HSE06 with spin-orbit coupling predicts that CsPo2Tl [I4/mcm, No. 140] has a narrowing of HSE06's band gap by spin-orbit coupling of 0.50 eV.